Simulation summary

When C₂₆H₂₂Cu₃N₈O₁₀ in P1̄, #2 is calculated with r²SCAN+rVV10, the calculated band gap is 1.27 eV.